Calculated properties

RbFr<sub>2</sub>H<sub>3</sub> in I4/mmm, (100) plane strained biaxially by -1% | PET-MAD-S 1.6 (machine-learned potential) | energy relative to the unstrained cell: 0.516 meV/atom | mean in-plane stress, positive in tension: -0.264 GPa
Zr<sub>3</sub>P(1 0 0) in P4<sub>2</sub>/n, terminated by Zr over P | r2SCAN | outer atoms move out from slab middle (Zr): -0.18 Å
Ga<sub>2</sub>NiSc in Cmcm, neutral vacancy on the Ni sublattice, at the Ni-rich extreme | r2SCAN | unrelaxed formation energy: 1.83 eV | change of net moment: 0.0 μB
RhGa2Sn in Cmcm | r2SCAN | field gradient Vzz (Rh): -3.39 ×10²¹ V/m² | field gradient's asymmetry (Rh): 0.83 | field gradient Vzz (Ga): -1.79 ×10²¹ V/m² | field gradient's asymmetry (Ga): 0.42 | quadrupole coupling size (Ga): 7.39 MHz | highest NQR line (Ga): 3.80 MHz
ML WSe<sub>2</sub> supported on Ni(100) | r²SCAN+rVV10 | unrelaxed work of separation: 1.232 J/m² | spacing: 2.227 Å | work function of the contact: 5.077 eV | change of vacuum level on adding the sheet: -0.787 eV
ML BiOBr supported on CoSi<sub>2</sub>(111) | r²SCAN+rVV10 with HSE06 band edges (remark: this method failed a lab check: a barrier's change between two contacts, against spectra) | hole barrier: 3.064 eV
AlRhHf in Pnma, Zn replacing Al, sublattice concentration 1/8 | PET-MAD-S 1.6 (machine-learned potential) | substitution energy: 0.70 eV
Cr2NiIr9 in P4/mmm | r2SCAN | sizes of spin moments (with spin-orbit coupling, Cr): 2.27 μB | sizes of spin moments (with spin-orbit coupling, Ni): 0.67 μB | sizes of spin moments (with spin-orbit coupling, Ir): 0.29 μB | net spin moment (with spin-orbit coupling): 1.35 μB per formula unit
Fe in Fm-3m, +1.5% uniaxial deformation along [111] | GW (G₀W₀@PBE) | spin polarisation near the Fermi level: -5.14 %
Sn<sub>2</sub>NiRuTa<sub>2</sub> in I-42d | HSE06 | elastic constant C44: 84.09 GPa | Poisson's ratio (Hill average): 0.294 | longitudinal speed of sound in a polycrystal: 5.050 km/s | transverse speed of sound in a polycrystal: 2.726 km/s | elastic Debye temperature: 342.7 K
α-Sr3(PO4)2 in R-3m | PBE | elastic constant C33: 163 GPa | elastic constant C44: 34.4 GPa | elastic constant C66: 36.0 GPa
ZnCuAg<sub>2</sub> in C2/m | AM05 | density of states within about 0.2 eV of the Fermi level: 0.262 states/eV per atom | mean Fermi velocity: 11.32 10⁵ m/s
CdMgSi<sub>2</sub>SbAs<sub>3</sub> in P1 | r²SCAN+rVV10 | theoretical band gap: 1.14 eV
KRbGe<sub>2</sub>Br<sub>6</sub> in C2/c | r²SCAN+rVV10 | field gradient Vzz (Rb): 4.01 ×10²¹ V/m² | field gradient's asymmetry (Rb): 0.06 | quadrupole coupling size (Rb): 13.0 MHz | highest NQR line (Rb): 6.48 MHz | field gradient Vzz (K): -0.53 ×10²¹ V/m² | field gradient's asymmetry (K): 0.38
Zn<sub>2</sub>Ir in I4/mmm | r2SCAN | resistivity times mean free path along worst axis: 13.5 ×10⁻¹⁶ Ω m²
NbVPd2 in P4/mmm | r2SCAN | formation energy: -0.25 eV/atom